## cubic CaPdAg4 [F-43m, no. 216]
PBEsol results
VRH Poisson's ratio: 0.333
polycrystalline longitudinal elastic wave velocity vl: 4.075 km/s
shear sound speed (polycrystalline): 2.038 km/s
Debye temperature from elastic constants: 256.9 K

## cubic ScOs2 [Fd-3m, no. 227], on the lattice of NpOs2
LDA results
VRH Poisson's ratio: 0.410

## half-Heusler LiCdP
PBEsol results
VRH Poisson's ratio: 0.232
polycrystalline longitudinal elastic wave velocity vl: 4.997 km/s
shear sound speed (polycrystalline): 2.954 km/s
Debye temperature from elastic constants: 369.0 K

## MoCr4Al [F-43m]
HSEsol results
VRH Poisson's ratio: 0.314
polycrystalline longitudinal elastic wave velocity vl: 7.502 km/s
shear sound speed (polycrystalline): 3.906 km/s
Debye temperature from elastic constants: 565.8 K